Compound; Symmetry; Method; Remark; Result; expt.
PtTe2 (platinum ditelluride); Pbca; r2SCAN+rVV10; -; "density ρ 8.92 g/cm³; decomposition energy (negative if stable) 158 meV/atom; cohesive energy 3.98 eV atom⁻¹"; PtTe2 (moncheite, P-3m1): density = 10.16 g/cm³
CaPdN; P42/mmc; PBEsol with the coupling to phonons; -; Sommerfeld coefficient 3.22 mJ/(mol K²); -
ordered Si0.5Ge0.5; Pmma; r2SCAN; -; longest Si bond length in the first coordination shell 2.401 Å; -
K3BaMgSi; P-3m1; r2SCAN; the magnetic order is undecided; magnetization M 0.01 μB per atom; -